Computed values

PBEsol+SOC run on Ba1 La1 O4 Ru1 (space group I4mm) finished: density of states N(E) averaged over approximately EF ± 0.2 eV = 0.467 states/eV per atom, maximum local spin moment = 0.359 μ_B, magnitude of the largest atomic orbital magnetic moment = 0.017 μ_B
DFT (LDA) run on C2 Nb1 Ti1 (space group R3̄m) finished: density of states N(E) averaged over approximately EF ± 0.2 eV = 0.307 states/eV per atom, average Fermi velocity = 6.231 10⁵ m/s
DFT (LDA) run on NbMo2Se2Te4 (space group P3m1) finished: density of states N(E) averaged over approximately EF ± 0.2 eV = 0.456 states/eV per atom
AM05 run on Hf3 Ni4 Ta1 (space group P4/mmm) finished: density of states N(E) averaged over approximately EF ± 0.2 eV = 1.007 states/eV per atom